| Formula | Symmetry | Theory | Remark | Result |
|---|---|---|---|---|
| Li2CsAsI6 | R-3 | MACE-MPA-0 (machine-learned potential) | - | unit cell volume (hexagonal axes) 1327 Å³; number of atoms in the cell 30 |
| ordered ZnSe0.5S0.5 | P-4m2, #115 | GGA-PBEsol | - | conventional cell volume 82.78 Å³; number of atoms in the cell 4; volume per atom 20.70 Å³ |
| MgCN2 | R-3m, #166 | r²SCAN | - | volume of the unit cell (hexagonal axes) 130.3 Å³; number of formula units Z 3; volume per atom 10.86 Å³ |
| IrAg3Br7 | Cm, #8 | r2SCAN+rVV10 | - | volume of the unit cell 615.8 Å³; number of formula units Z 2 |
| RhSr2Se3F | Pc, #7 | r²SCAN | - | unit-cell volume 1328 Å³; number of atoms in the cell 56 |
| bcc Ta | - | vdW-DF-cx | - | conventional cell volume (2 atoms) 35.38 Å³ |
| SnSc2Te5 | C2/m, #12 | r2SCAN+rVV10 | - | cell volume V 2945 Å³; number of atoms in the cell 96 |
| TaAu3Se4 | P-42m, #111 | r²SCAN | - | cell volume (Z = 1) 197.9 Å³; volume per atom 24.73 Å³ |
| ZnAu7Ca2 | P-4m2, #115 | r²SCAN | - | unit cell volume (10 atoms) 208.1 Å³ |
| Sr3Ge2As4 | P21/c, #14 | GGA-PBEsol | - | cell volume V (Z = 4) 967.2 Å³ |
| Al3Ga2PdMg3 | P-62m, #189 | HSE | - | cell volume 161.4 Å³; number of formula units Z 1; volume per atom 17.93 Å³ |
| CaSrN4 | C2, #5 | WC | - | unit cell volume 164.5 Å³; number of formula units Z 2; volume per atom 13.71 Å³ |
| Cd2Hg2STe3 | Pm | PBE+D3(BJ) | - | unit cell volume 259.1 Å³; number of formula units Z 1 |
| Nb5Ge3 | I4/mcm, #140 | r²SCAN | - | conventional cell volume 537.6 Å³; number of formula units Z 4 |
| Ag7Sn | Fm-3m | r²SCAN | - | volume of the unit cell 575.5 Å³; number of formula units Z 4 |
| Ga2O3 | Ia-3, #206 | GFN1-xTB (tight binding) | - | volume of the unit cell (Z = 16) 864.8 Å³ |
| Ga16Pt9La2 | Immm, #71 | r²SCAN | - | cell volume V (Z = 2) 933.7 Å³ |
| In4Pt4Co4Zr3Hf | P-43m, #215 | GGA-PBEsol | - | conventional cell volume 262.9 Å³; number of formula units Z 1 |
| Hf2YN3 | P-3m1, #164 | PET-OMAD-S (machine-learned potential) | - | cell volume (Z = 1) 72.85 Å³ |
| Al2MgSe4 | P-42m, #111 | PET-OMAD-S (machine-learned potential) | - | conventional cell volume (7 atoms) 173.3 Å³ |
| Hg2In30O48 | P1, #1 | r²SCAN | - | conventional cell volume 1059 Å³; number of formula units Z 1 |
| ZnCdGe2O6 | R3, #146 | MACE-MPA-0 (machine-learned potential) | - | volume of the conventional unit cell (hexagonal axes, 30 atoms) 334.2 Å³ |
| RuMn2Pd | P4/mmm | PET-OMat-S (machine-learned potential) | doubtful: it relaxed to a cell whose proportions differ from the given one's by over 8% | cell volume 56.42 Å³; number of atoms in the cell 4; volume per atom 14.11 Å³ |
| HfSn2GeN4 | Cm, #8 | r²SCAN | - | volume of the unit cell (16 atoms) 246.1 Å³ |